Simulation summary

Formula	Symmetry	System	Theory	Remark	Result
TaTe4	P4/mcc	holes	r²SCAN with spin–orbit coupling	The undoped crystal's own electrons and holes change the coefficient by 10 μV/K or more up to 10²¹ per cm³ at 300 K, up to 10²¹ at 600 K and up to 10²¹ at 900 K, and the second set's often at heavier doping and lower temperature too. Those values, of which some even have their sign reversed, hang on the overlap, and on giving electrons and holes the same relaxation time. r2SCAN can close a real gap. HSE06 gives these bands no gap	Seebeck coefficient at 300 K and a carrier concentration of 1e+18 cm⁻³ -6 uV/K; Seebeck coefficient at 300 K and a carrier concentration of 1e+19 cm⁻³ -6 uV/K; Seebeck coefficient at 300 K and a carrier concentration of 1e+20 cm⁻³ -6 uV/K; Seebeck coefficient at 300 K and a carrier concentration of 1e+21 cm⁻³ -7 uV/K
MoO3	#62	free holes	r²SCAN with spin–orbit coupling	-	Seebeck coefficient at 300 K and a carrier concentration of 1e+18 cm⁻³ 733 uV/K; Seebeck coefficient at 300 K and a carrier concentration of 1e+19 cm⁻³ 536 uV/K; Seebeck coefficient at 300 K and a carrier concentration of 1e+20 cm⁻³ 344 uV/K; Seebeck coefficient at 300 K and a carrier concentration of 1e+21 cm⁻³ 169 uV/K
BaAgAuSiTe4	C2	electrons	HSE06 with spin–orbit coupling	-	Seebeck coefficient at 300 K and a carrier concentration of 1e+18 cm⁻³ -435 uV/K; Seebeck coefficient at 300 K and a carrier concentration of 1e+19 cm⁻³ -240 uV/K; Seebeck coefficient at 300 K and a carrier concentration of 1e+20 cm⁻³ -68 uV/K
CaPt3O6	Cmmm	electrons	r²SCAN with spin–orbit coupling	The undoped crystal's own electrons and holes change the coefficient by 10 μV/K or more up to 10¹⁹ per cm³ at 300 K, up to 10²⁰ at 600 K and up to 10²¹ at 900 K, and the second set's often at heavier doping and lower temperature too. Those values, of which some even have their sign reversed, hang on the gap, and on giving electrons and holes the same relaxation time. r2SCAN usually makes a gap too narrow. HSE06 gives these bands a gap of 1.02 eV	Seebeck coefficient at 300 K and a carrier concentration of 1e+18 cm⁻³ 160 uV/K; Seebeck coefficient at 300 K and a carrier concentration of 1e+19 cm⁻³ -370 uV/K; Seebeck coefficient at 300 K and a carrier concentration of 1e+20 cm⁻³ -230 uV/K; Seebeck coefficient at 300 K and a carrier concentration of 1e+21 cm⁻³ -79 uV/K
AgIn3P2Te2	#115	electron transport	r²SCAN with spin–orbit coupling	The undoped crystal's own electrons and holes change the coefficient by 10 μV/K or more up to 10¹⁸ per cm³ at 600 K and up to 10¹⁹ at 900 K, and the second set's often at heavier doping and lower temperature too. Those values hang on the gap, and on giving electrons and holes the same relaxation time. r2SCAN usually makes a gap too narrow. HSE06 gives these bands a gap of 0.60 eV	Seebeck coefficient at 300 K and a carrier concentration of 1e+18 cm⁻³ -145 uV/K; Seebeck coefficient at 300 K and a carrier concentration of 1e+19 cm⁻³ -50 uV/K
Mg2Rh5GaB2	#127	electron transport	r²SCAN with spin–orbit coupling	The undoped crystal's own electrons and holes change the coefficient by 10 μV/K or more up to 10²¹ per cm³ at 300 K, up to 10²¹ at 600 K and up to 10²¹ at 900 K, and the second set's often at heavier doping and lower temperature too. Those values, of which some even have their sign reversed, hang on the overlap, and on giving electrons and holes the same relaxation time. r2SCAN can close a real gap	Seebeck coefficient at 300 K and a carrier concentration of 1e+18 cm⁻³ 11 uV/K; Seebeck coefficient at 300 K and a carrier concentration of 1e+19 cm⁻³ 11 uV/K; Seebeck coefficient at 300 K and a carrier concentration of 1e+20 cm⁻³ 11 uV/K; Seebeck coefficient at 300 K and a carrier concentration of 1e+21 cm⁻³ 11 uV/K
KMo3S3	#176	free holes	r²SCAN with spin–orbit coupling	The undoped crystal's own electrons and holes change the coefficient by 10 μV/K or more up to 10²⁰ per cm³ at 300 K, up to 10²⁰ at 600 K and up to 10²⁰ at 900 K, and the second set's often at heavier doping and lower temperature too. Those values, of which some even have their sign reversed, hang on the overlap, and on giving electrons and holes the same relaxation time. r2SCAN can close a real gap. HSE06 gives these bands no gap	Seebeck coefficient at 300 K and a carrier concentration of 1e+18 cm⁻³ 0 uV/K; Seebeck coefficient at 300 K and a carrier concentration of 1e+19 cm⁻³ 5 uV/K
BaLaCuTe2Se	#63	free holes	HSE06 with spin–orbit coupling	-	Seebeck coefficient at 300 K and a carrier concentration of 1e+18 cm⁻³ 457 uV/K; Seebeck coefficient at 300 K and a carrier concentration of 1e+19 cm⁻³ 272 uV/K; Seebeck coefficient at 300 K and a carrier concentration of 1e+20 cm⁻³ 128 uV/K; Seebeck coefficient at 300 K and a carrier concentration of 1e+21 cm⁻³ 31 uV/K
LaAg3S3	#148	electron transport	r²SCAN with spin–orbit coupling	-	Seebeck coefficient at 300 K and a carrier concentration of 1e+18 cm⁻³ -334 uV/K; Seebeck coefficient at 300 K and a carrier concentration of 1e+19 cm⁻³ -152 uV/K; Seebeck coefficient at 300 K and a carrier concentration of 1e+20 cm⁻³ -44 uV/K
ZnO	#156	free holes	HSE06 with spin–orbit coupling	-	Seebeck coefficient at 300 K and a carrier concentration of 1e+18 cm⁻³ 648 uV/K; Seebeck coefficient at 300 K and a carrier concentration of 1e+19 cm⁻³ 451 uV/K; Seebeck coefficient at 300 K and a carrier concentration of 1e+20 cm⁻³ 259 uV/K; Seebeck coefficient at 300 K and a carrier concentration of 1e+21 cm⁻³ 98 uV/K
Na3AgS2	Ibam	electrons	HSE06 with spin–orbit coupling	-	Seebeck coefficient at 300 K and a carrier concentration of 1e+18 cm⁻³ -374 uV/K; Seebeck coefficient at 300 K and a carrier concentration of 1e+19 cm⁻³ -186 uV/K; Seebeck coefficient at 300 K and a carrier concentration of 1e+20 cm⁻³ -56 uV/K
C10H8CdN2O4S	#113	free holes	HSE06 with spin–orbit coupling	-	Seebeck coefficient at 300 K and a carrier concentration of 1e+18 cm⁻³ 627 uV/K; Seebeck coefficient at 300 K and a carrier concentration of 1e+19 cm⁻³ 428 uV/K; Seebeck coefficient at 300 K and a carrier concentration of 1e+20 cm⁻³ 231 uV/K; Seebeck coefficient at 300 K and a carrier concentration of 1e+21 cm⁻³ 60 uV/K
Mg2SiO4	#36	electron transport	HSE06 with spin–orbit coupling	-	Seebeck coefficient at 300 K and a carrier concentration of 1e+18 cm⁻³ -369 uV/K; Seebeck coefficient at 300 K and a carrier concentration of 1e+19 cm⁻³ -182 uV/K; Seebeck coefficient at 300 K and a carrier concentration of 1e+20 cm⁻³ -53 uV/K
SrCaMgF6	P-31c	holes	r²SCAN with spin–orbit coupling	The holes are so heavy that they may hop rather than move in bands, which the calculation assumes	Seebeck coefficient at 300 K and a carrier concentration of 1e+18 cm⁻³ 868 uV/K; Seebeck coefficient at 300 K and a carrier concentration of 1e+19 cm⁻³ 670 uV/K; Seebeck coefficient at 300 K and a carrier concentration of 1e+20 cm⁻³ 472 uV/K; Seebeck coefficient at 300 K and a carrier concentration of 1e+21 cm⁻³ 273 uV/K
Cd2P3I	#15	electron transport	HSE06 with spin–orbit coupling	-	Seebeck coefficient at 300 K and a carrier concentration of 1e+18 cm⁻³ -392 uV/K; Seebeck coefficient at 300 K and a carrier concentration of 1e+19 cm⁻³ -203 uV/K; Seebeck coefficient at 300 K and a carrier concentration of 1e+20 cm⁻³ -69 uV/K; Seebeck coefficient at 300 K and a carrier concentration of 1e+21 cm⁻³ -37 uV/K
IrGeP	#31	electron transport	HSE06 with spin–orbit coupling	-	Seebeck coefficient at 300 K and a carrier concentration of 1e+18 cm⁻³ -478 uV/K; Seebeck coefficient at 300 K and a carrier concentration of 1e+19 cm⁻³ -286 uV/K; Seebeck coefficient at 300 K and a carrier concentration of 1e+20 cm⁻³ -135 uV/K; Seebeck coefficient at 300 K and a carrier concentration of 1e+21 cm⁻³ -37 uV/K